First-principles data

tin zinc sulfide SnZnS2 [P4/mmm, no. 123]
functional: MACE-MPA-0 (machine-learned potential)
conventional cell volume: 83.58 Å³
number of atoms in the cell: 4
volume per atom: 20.89 Å³

La2NAs [P3m1, no. 156]
functional: GGA-PBEsol
conventional cell volume (4 atoms): 113.1 Å³

yttrium molybdenum oxide Y2MoO6 [I-42m, no. 121]
functional: r²SCAN
unit cell volume (Z = 2): 255.6 Å³
volume per atom: 14.20 Å³

InGa4P2As3 [R3m, no. 160]
functional: GGA-PBEsol
cell volume V (hexagonal axes): 680.1 Å³
number of atoms in the cell: 30

La4Mn3RuSi4 [P-4m2]
functional: r²SCAN+rVV10
volume of the conventional unit cell (12 atoms): 257.2 Å³

scandium vanadium gallium arsenide ScVGaAs [Pmn2_1, no. 31]
functional: GGA-PBEsol
unit cell volume: 128.9 Å³
number of formula units Z: 2

gallium aluminum phosphide Ga7AlP8 [P3m1, no. 156]
functional: revPBE
unit cell volume: 345.9 Å³
number of formula units Z: 1

CrAu4Mg3 [I4/mmm]
functional: r²SCAN
remark: not the ground state
unit cell volume (Z = 2): 275.8 Å³
volume per atom: 17.24 Å³

Ca6Se3S2 [C2/m, no. 12]
functional: LDA
unit cell volume (22 atoms): 557.3 Å³

scandium palladium antimonide Sc2Pd9Sb [P4/mmm, no. 123]
functional: r²SCAN
cell volume V (12 atoms): 190.2 Å³

intermetallic Ga2Sn2Bi [P4/mbm, no. 127]
functional: GGA-PBEsol
volume of the unit cell (Z = 2): 242.6 Å³
volume per atom: 24.26 Å³

CoRh2Se3S [R-3m, no. 166]
functional: GGA-PBEsol
cell volume V (hexagonal axes, Z = 6): 725.6 Å³

aluminum gallium nitride AlGa5N6 [P31m, no. 157]
functional: SevenNet-l3i5 (machine-learned potential)
conventional cell volume (12 atoms): 138.5 Å³

L12 Pd3Sn [Pm-3m]
functional: r²SCAN
unit cell volume (4 atoms): 64.36 Å³

B20 CoSi [P213]
functional: GGA-PBEsol
unit-cell volume: 84.39 Å³
number of atoms in the cell: 8

intermetallic TiHfMn4 [P-3m1, no. 164]
functional: SevenNet-0 (machine-learned potential)
unit cell volume: 161.4 Å³
number of formula units Z: 2